MnCu<sub>2</sub>GeSe<sub>4</sub> (I-42m, tetragonal); DFT-HSE06; conventional cell volume 364.2 Å³; number of atoms in the cell 16; volume per atom 22.76 Å³
lead tin oxide Pb<sub>6</sub>SnO<sub>8</sub> (F-43m, cubic); DFT-r2SCAN; volume of the unit cell (Z = 4) 1387 Å³
Ni<sub>2</sub>GeSi (P4/nmm, tetragonal); DFT (LDA); cell volume 94.83 Å³; number of formula units Z 2
Cs4Zr9N12 (P-1); r2SCAN+rVV10; volume of the unit cell 720.2 Å³; number of formula units Z 1; volume per atom 28.81 Å³
Cd3In2O6 (R3m); DFT (LDA); unit cell volume (hexagonal axes) 479.3 Å³; number of atoms in the cell 33
PdGeSb (P2<sub>1</sub>/c, monoclinic); DFT-r2SCAN; unit-cell volume (Z = 4) 245.8 Å³; volume per atom 20.48 Å³
strontium cadmium oxide Sr<sub>3</sub>CdO<sub>4</sub> (Pm-3m, cubic); r2SCAN+rVV10; volume of the conventional unit cell 127.5 Å³; number of atoms in the cell 8; volume per atom 15.94 Å³
Sn2P2Se6 (P21/c); B3LYP (remark: it relaxed far from the starting structure); cell volume V 616.2 Å³; number of atoms in the cell 20
LaCu4In (F-43m); SevenNet-0 (machine-learned potential); volume of the unit cell (24 atoms) 404.7 Å³
PbSi4C5 (I-4); DFT-r2SCAN; volume of the unit cell (Z = 2) 231.2 Å³
Mg2Pd3O8 (P63mc); DFT-PBEsol; unit-cell volume 287.0 Å³; number of atoms in the cell 26; volume per atom 11.04 Å³
wurtzite BP; PET-OMat-S+D3(BJ) (machine-learned potential); unit cell volume 45.78 Å³; number of atoms in the cell 4; volume per atom 11.45 Å³
CdZnTeS (R3m); r2SCAN+rVV10; unit cell volume (hexagonal axes) 318.1 Å³; number of atoms in the cell 12
Hf3PdPtAuAl2Sb (P3m1); r2SCANh; volume of the unit cell (Z = 1) 183.2 Å³; volume per atom 20.36 Å³
TiCsOF<sub>3</sub> (Pmmm, orthorhombic); r2SCAN+rVV10; cell volume V 96.12 Å³; number of atoms in the cell 6
lanthanum aluminum silicide LaAl<sub>3</sub>Si<sub>2</sub> (P6/mmm, hexagonal); DFT-r2SCAN; volume of the conventional unit cell (6 atoms) 113.0 Å³; volume per atom 18.83 Å³
Ti-Mo compound TiMo (Pmmn, orthorhombic); EAM (force field); unit cell volume 132.1 Å³; number of formula units Z 4
bismuth niobium oxide BiNb<sub>2</sub>O<sub>7</sub> (P6<sub>3</sub>/mmc, hexagonal); r2SCAN+rVV10; volume of the conventional unit cell 288.8 Å³; number of atoms in the cell 20
NaNb2Te4 (P3m1); vdW-DF3-opt2; unit cell volume (7 atoms) 188.2 Å³; volume per atom 26.88 Å³
sodium telluride Na<sub>2</sub>Te (Fm-3m, cubic); DFT-r2SCAN; conventional cell volume (Z = 4) 387.0 Å³; volume per atom 32.25 Å³
calcium carbide CaC<sub>5</sub> (Cmmm, orthorhombic); DFT-r2SCAN; conventional cell volume 249.4 Å³; number of formula units Z 4
strontium tin selenide Sr<sub>3</sub>Sn<sub>4</sub>Se<sub>7</sub> (P1, triclinic); DFT-r2SCAN; unit cell volume 1258 Å³; number of formula units Z 3
Mn-Co-Pt-Ni compound MnCo<sub>3</sub>PtNi<sub>3</sub> (P-4m2, tetragonal); vdW-DF-cx; unit-cell volume 89.97 Å³; number of formula units Z 1; volume per atom 11.25 Å³
Ba-Rh-Pt-Sn compound BaRhPtSn<sub>2</sub> (P4/nmm, tetragonal); DFT-r2SCAN; cell volume V (10 atoms) 237.3 Å³
manganese ruthenium silicide MnRu<sub>5</sub>Si<sub>4</sub> (P4/mmm, tetragonal); DFT-r2SCAN; cell volume V (10 atoms) 126.0 Å³; volume per atom 12.60 Å³
lithium gallium vanadium sulfide LiGaVS<sub>4</sub> (Imma, orthorhombic); MACE-MPA-0 (machine-learned potential); conventional cell volume 523.0 Å³; number of atoms in the cell 28
Cd5SSe3Te (R3m); DFT-PBEsol; volume of the conventional unit cell (hexagonal axes) 682.2 Å³; number of formula units Z 3
Li2Ta4O11 (R-3c); r2SCAN+rVV10; unit cell volume (hexagonal axes, 102 atoms) 1216 Å³
Sc-Co-Ga compound Sc<sub>2</sub>CoGa<sub>8</sub> (P4/mmm, tetragonal); DFT-r2SCAN; unit-cell volume (11 atoms) 178.1 Å³
strontium osmium fluoride SrOsF<sub>6</sub> (R-3m, rhombohedral); r2SCANh; unit cell volume (hexagonal axes, 24 atoms) 320.2 Å³; volume per atom 13.34 Å³
WGeC<sub>2</sub> (R3m, rhombohedral); MACE-MPA-0 (machine-learned potential); unit cell volume (hexagonal axes, 12 atoms) 149.2 Å³; volume per atom 12.44 Å³
zinc blende ZnTe; PBE+D4; volume of the conventional unit cell 225.6 Å³; number of atoms in the cell 8